Simulation summary

crystal  symmetry  method  result
Y$_2$AgO$_2$  Fmmm, #69  HSE06 hybrid DFT  cell volume V 366.6 Å³; number of formula units Z 4
NaVCoP$_2$  I-4m2, #119  DFT (PBEsol)  unit-cell volume 144.3 Å³; number of atoms in the cell 10; volume per atom 14.43 Å³
Pb$_2$Sc$_4$HfO$_{12}$  P-1, #2  r2SCAN meta-GGA  conventional cell volume 231.6 Å³; number of atoms in the cell 19
Sc$_6$As$_3$TeSe$_2$  C2/m, #12  mBEEF  unit-cell volume (24 atoms) 516.8 Å³
LiBiO$_3$ (lithium bismuthate)  R-3c, #167  MACE-MPA-0+D3(BJ) (machine-learned potential)  unit cell volume (hexagonal axes, Z = 6) 365.1 Å³
HfCuSi  P6$_3$/mmc, #194  HSE06 hybrid DFT  volume of the unit cell 92.18 Å³; number of atoms in the cell 6
CsCaH2F  P4/mmm  DFT (PBEsol)  unit cell volume 92.38 Å³; number of formula units Z 1; volume per atom 18.48 Å³
Sc$_3$ZrPt$_2$  P4/mmm, #123  HSE06 hybrid DFT  conventional cell volume (Z = 1) 118.1 Å³; volume per atom 19.69 Å³
InGeSb  R3m, #160  r2SCAN meta-GGA  volume of the unit cell (hexagonal axes, 18 atoms) 475.2 Å³; volume per atom 26.40 Å³
Fe (iron)  Fm-3m, #225  MACE-MPA-0 (machine-learned potential)  volume of the unit cell (4 atoms) 41.18 Å³
ZrTi2Se6  C2/m  rVV10  cell volume 438.9 Å³; number of atoms in the cell 18; volume per atom 24.38 Å³
CaTe (calcium telluride)  Pm-3m, #221  PBE0  volume of the unit cell (Z = 1) 60.14 Å³
CsLuS$_2$  R-3m, #166  DFT (PBE)  volume of the unit cell (hexagonal axes) 339.6 Å³; number of atoms in the cell 12
Ta3N5  Cmcm  DFT (PBE)  conventional cell volume (32 atoms) 416.0 Å³
2H-silver gallium oxide  -  DFT (PBE)  volume of the unit cell 99.84 Å³; number of formula units Z 2
W$_3$CrP$_8$  Cm, #8  DFT (PBE)  unit cell volume 344.2 Å³; number of formula units Z 2
GeS$_2$ (germanium disulfide)  P3$_2$21, #154  DFT-LDA  conventional cell volume 194.5 Å³; number of formula units Z 3
Sn$_2$CSi$_5$  Cmm2, #35  SCAN  cell volume (16 atoms) 324.7 Å³
tistarite (titanium(III) oxide)  -  SevenNet-0 (machine-learned potential)  unit cell volume (hexagonal axes) 316.8 Å³; number of atoms in the cell 30; volume per atom 10.56 Å³
YHf$_4$TaGa$_4$  P4/m, #83  r2SCAN meta-GGA  unit cell volume 195.1 Å³; number of atoms in the cell 10
Ga4SeS3  Cm  r2SCAN+D3(BJ)  conventional cell volume (16 atoms) 356.4 Å³
BaGe$_2$ (barium digermanide)  P6/mmm, #191  HISS+SOC  cell volume 83.75 Å³; number of formula units Z 1
Ti$_2$V$_2$C$_3$  R-3m, #166  DFT (PBEsol)  unit cell volume (hexagonal axes, 21 atoms) 215.0 Å³
YSiGeNbO8  I-4m2  MACE-MPA-0 (machine-learned potential)  cell volume (Z = 2) 286.8 Å³